Simulation summary

Calculations on the platinum iridium oxide PtIr2O6 [P4_2/mnm] with PBEsol yield a total magnetic moment of 0.00 μB/formula unit.
With r2SCAN, we obtain for the cesium cobalt oxide CsCo3O6 [Cmcm] a total spin moment of 0.00 μB per formula unit.
With LDA, we obtain for EuRh2As2 [I4/mmm] (remark: other calculations of this phase find no net moment) a total spin moment per formula unit of 6.95 μB.
With r2SCAN+rVV10, we obtain for Heusler AlFe2Mn [Fm-3m] (remark: not the ground state) a magnetic moment of 6.41 μB per formula unit.